Computed values

Crystal & Space group & Theory & Remark & Result \\
\hline
Sc$_{2}$Cl$_{3}$ & #182 & r2SCAN meta-GGA & - & unit cell volume 403.2 Å³; number of atoms in the cell 20; volume per atom 20.16 Å³ \\
MnAcO$_{3}$ & #221 & r2SCAN meta-GGA & - & unit cell volume (5 atoms) 62.20 Å³ \\
PbMnAg$_{2}$Se$_{4}$ & #121 & WC & doubtful: it relaxed to a cell whose proportions differ from the given one's by over 8% & unit cell volume 432.9 Å³; number of formula units Z 2 \\
CsErZnSe3 & Cmcm & SCAN & - & unit cell volume 712.6 Å³; number of atoms in the cell 24 \\
C$_{4}$H$_{10}$N$_{4}$S$_{2}$ & #14 & rVV10 & - & unit cell volume 390.4 Å³; number of formula units Z 2 \\
CdI2-type MgI2 & P-3m1 & r2SCAN meta-GGA & - & unit cell volume 108.8 Å³; number of formula units Z 1 \\
TaNbC2 & R-3m & DFT (PBE) & - & unit cell volume (hexagonal axes) 135.0 Å³; number of atoms in the cell 12 \\
HfNa$_{4}$Se$_{4}$ & #137 & r2SCAN+rVV10 & - & unit cell volume 482.4 Å³; number of formula units Z 2 \\
MnMgSe$_{2}$ & #8 & DFT (PBE) & - & unit cell volume 632.7 Å³; number of atoms in the cell 24; volume per atom 26.36 Å³ \\
ordered In$_{0.75}$Ga$_{0.25}$As & #8 & MACE-MPA-0 (machine-learned potential) & - & unit cell volume (16 atoms) 453.1 Å³; volume per atom 28.32 Å³ \\
Fe$_{3}$Ge & #225 & DFT (PBEsol) & - & unit cell volume (Z = 4) 178.6 Å³ \\
CrTi$_{4}$N$_{5}$ & #166 & PET-OMat-S (machine-learned potential) & - & unit cell volume (hexagonal axes) 283.0 Å³; number of atoms in the cell 30 \\